Simulation summary

| crystal | symmetry | functional | result |
|---|---|---|---|
| Ti3Cu | Fm-3m | MACE-MPA-0 (machine-learned potential) | unit cell volume 251.5 Å³; number of formula units Z 4 |
| monoclinic VFeAs2 | P21/m, #11 | r2SCAN | unit cell volume (8 atoms) 122.0 Å³ |
| Li2GeO3 | Imm2 | HSE06 | volume of the unit cell 126.0 Å³; number of atoms in the cell 12 |
| triclinic SiO2 (silicon dioxide) | P1, #1 | non-SCC DFTB (tight binding) | unit cell volume (Z = 4) 194.5 Å³ |
| orthorhombic CsCuS2 | Cmcm, #63 | r2SCAN | unit-cell volume 543.0 Å³; number of formula units Z 4; volume per atom 33.94 Å³ |
| trigonal Y3PTe2 | P-3m1, #164 | PBEsol | cell volume (6 atoms) 155.9 Å³ |
| MgIn2Se4 | P-42m | HSE06 | unit cell volume (Z = 1) 202.0 Å³; volume per atom 28.86 Å³ |
| tetragonal Li3CuO3 | P42/mnm, #136 | PET-OMat-S+D3(BJ) (machine-learned potential) | cell volume 262.9 Å³; number of formula units Z 4; volume per atom 9.390 Å³ |
| cubic HgTe (mercuric telluride) | F-43m, #216 | PBEsol | cell volume V 276.4 Å³; number of atoms in the cell 8; volume per atom 34.55 Å³ |
| Au3SnBiSb | Cmcm | PBEsol | volume of the unit cell (24 atoms) 562.5 Å³ |
| trigonal TiMoTaC3 | P3m1, #156 | r2SCAN | unit-cell volume (Z = 1) 63.40 Å³; volume per atom 10.57 Å³ |
| CaCuCl6 | R-3 | SevenNet-0 (machine-learned potential) | conventional cell volume (hexagonal axes, 24 atoms) 594.6 Å³; volume per atom 24.78 Å³ |
| orthorhombic CoB2 (cobalt diboride) | Pnma, #62 | r2SCAN | unit cell volume 86.64 Å³; number of formula units Z 4; volume per atom 7.220 Å³ |
| HfZrNb2O8 | P422 | MACE-MPA-0 (machine-learned potential) | conventional cell volume 135.2 Å³; number of atoms in the cell 12; volume per atom 11.27 Å³ |
| AcN | P63mc | r2SCANh | unit-cell volume 99.48 Å³; number of atoms in the cell 4 |
| CsRbMg2H6 | Fm-3m | r2SCAN | conventional cell volume 582.0 Å³; number of atoms in the cell 40; volume per atom 14.55 Å³ |